According to r2SCAN, Ca2Ag3TaO6 [C2/m] has a single-crystal elastic constant C11 of 158 GPa, a single-crystal elastic constant C12 of 56.6 GPa, a single-crystal elastic constant C13 of 66.1 GPa, a single-crystal elastic constant C22 of 148 GPa, a single-crystal elastic constant C23 of 56.2 GPa and a single-crystal elastic constant C33 of 314 GPa.